{"compound": "Na9LuSi4S12", "space_group": "C2", "method": "r²SCAN", "distance to the next valence band [eV]": 0.14}
{"compound": "neodymium copper oxide Nd2CuO4", "space_group": "Cmce", "method": "r2SCAN+U", "electrons per atom (filled shells, Nd 5d)": 1.3, "band centre from the valence band top (filled shells, Nd 5d) [eV]": -3.12, "electrons per atom (filled shells, Cu 3d)": 9.2, "band centre from the valence band top (filled shells, Cu 3d) [eV]": -3.55, "electrons per atom (filled shells, O 2p)": 5.0, "band centre from the valence band top (filled shells, O 2p) [eV]": -2.73}